With r2SCAN, we obtain for Pu2Si2O7 [C2/m] a unit cell volume of 310.0 Å³ and a number of atoms in the cell of 22. Calculations on K2EuGeSe5 [P2_1/c] with vdW-DF3-opt2 yield a volume of the conventional unit cell of 1019 Å³ and a number of atoms in the cell of 36. Calculations on AlTaO4 [P-4m2] with r2SCAN yield a cell volume of 58.90 Å³ and a number of atoms in the cell of 6. Calculations on carbon [P6/mmm] with r2SCAN+rVV10 yield a unit cell volume of 18.52 Å³ and a number of atoms in the cell of 2. Calculations on titanium orthosilicate [C222_1] with rigid-ion Morse (force field) yield a cell volume V of 909.5 Å³ and a number of atoms in the cell of 48. Calculations on AgIn3As2S2 [P-4m2] with MACE-MPA-0 (machine-learned potential) yield a unit cell volume (Z = 1) of 221.1 Å³. Calculations on Hf2TiSi6 [C222] with SevenNet-0 (machine-learned potential) yield a unit cell volume of 276.4 Å³ and a number of atoms in the cell of 18. With r2SCAN, we obtain for Ca2CuIrO6 [P21/c] a unit cell volume of 227.2 Å³ and a number of atoms in the cell of 20. With r2SCAN, we obtain for Na2PdSe2 [Cmc2_1] a cell volume of 449.8 Å³ and a number of formula units Z of 4. Calculations on TaSiP [P4/nmm] with r2SCAN+SOC yield a unit cell volume (Z = 2) of 90.43 Å³. Calculations on ZnSO4 [I-4] with LDA yield a cell volume V of 169.3 Å³ and a number of formula units Z of 2. With PBEsol, we obtain for ZrV2Al2 [P4/mbm] a unit cell volume of 158.4 Å³, a number of formula units Z of 2 and a volume per atom of 15.84 Å³. With PBE, we obtain for Ba2CuO3 [Immm] a cell volume V of 211.6 Å³ and a number of formula units Z of 2. Calculations on HoMnFeGaC [C2/m] with r2SCAN yield a unit cell volume of 293.2 Å³, a number of atoms in the cell of 20 and a volume per atom of 14.66 Å³. With MACE-MPA-0 (machine-learned potential), we obtain for ordered Sn0.5Si0.5O2 [C2] a volume of the unit cell of 450.2 Å³, a number of atoms in the cell of 24 and a volume per atom of 18.76 Å³. With PBE, we obtain for Pb2SnTiO6 [Fm-3m] a cell volume V of 528.0 Å³ and a number of formula units Z of 4. With optB88-vdW, we obtain for Tl2BiP2S7 [C2/c] a volume of the conventional unit cell (96 atoms) of 2502 Å³. Calculations on AuWSbO6 [C222_1] with r2SCAN+U yield a unit-cell volume (Z = 4) of 481.7 Å³. Calculations on MnRh5In4 [P4/mmm] with r2SCAN yield a volume of the unit cell (Z = 1) of 159.8 Å³. Calculations on Y3ScAl4O12 [Pm] with MACE-MPA-0 (machine-learned potential) yield a volume of the unit cell of 205.4 Å³ and a number of atoms in the cell of 20. Calculations on Co3Ni2Ag3 [Cmmm] with PET-OMat-S (machine-learned potential) yield a conventional cell volume of 215.2 Å³ and a number of formula units Z of 2. Calculations on Rb2CuInCl6 [Fm-3m] with r2SCAN+rVV10 yield a volume of the conventional unit cell (40 atoms) of 1008 Å³. Calculations on trigonal Se [P3221] with r2SCAN yield a cell volume V of 87.21 Å³ and a number of atoms in the cell of 3. With MACE-MPA-0 (machine-learned potential), we obtain for HfVNb2N2 [Amm2] a unit cell volume (Z = 2) of 160.9 Å³.